r²SCAN+SOC gives Al3PtTa2 in R-3m a cell volume (hexagonal axes, 18 atoms) of 277.5 Å³. MACE-MPA-0 (machine-learned potential) gives TiAg2MgS4 in I-4 a unit cell volume (Z = 2) of 376.7 Å³ and a volume per atom of 23.55 Å³. r²SCAN+rVV10 gives AlRh2Fe in P4/mmm a volume of the conventional unit cell of 52.95 Å³ and a number of atoms in the cell of 4. HSE06+D3 gives SrPtI6 in R-3m a unit-cell volume (hexagonal axes) of 1042 Å³, a number of atoms in the cell of 24 and a volume per atom of 43.41 Å³. DFT (r2SCAN) predicts that Al4Zn3AgLa2 in P-4m2 has a conventional cell volume of 202.5 Å³ and a number of atoms in the cell of 10. DFT-PBE predicts that ZnPdBaAs2 in C2/m has a unit cell volume of 454.3 Å³, a number of atoms in the cell of 20 and a volume per atom of 22.72 Å³. r²SCANh gives gallium vanadate in C2/m a cell volume of 269.0 Å³ and a number of formula units Z of 4. vdW-DF3-opt2 gives CoSc2As in Amm2 a cell volume V (8 atoms) of 136.7 Å³ and a volume per atom of 17.08 Å³. DFT (r2SCAN) predicts that Al2InP2N in I-4m2 has a unit-cell volume of 214.2 Å³ and a number of atoms in the cell of 12. hybrid DFT (HSE06) predicts that Ga3RuCaLi in R3m has a volume of the conventional unit cell (hexagonal axes, 18 atoms) of 317.1 Å³. PET-OMAD-S (machine-learned potential) gives Ga7P6Sb in Cm a volume of the unit cell (Z = 2) of 590.6 Å³ and a volume per atom of 21.09 Å³. DFT (r2SCAN) predicts that Ag2BaGeS4 in I-42m has a cell volume (16 atoms) of 379.4 Å³. r²SCAN+U predicts that FeKBO4 in C2 has a unit cell volume (Z = 4) of 408.0 Å³. PET-OMat-S (machine-learned potential) gives Ni6SbSe2 in I4mm a unit-cell volume (Z = 2) of 255.1 Å³ and a volume per atom of 14.17 Å³. hybrid DFT (HSE06) gives Tl2KCsSe4 in I4 a unit cell volume (48 atoms) of 1579 Å³ and a volume per atom of 32.89 Å³. DFT-PBEsol predicts that Zr2CuSb3 in P-4m2 has a volume of the unit cell of 128.4 Å³ and a number of atoms in the cell of 6.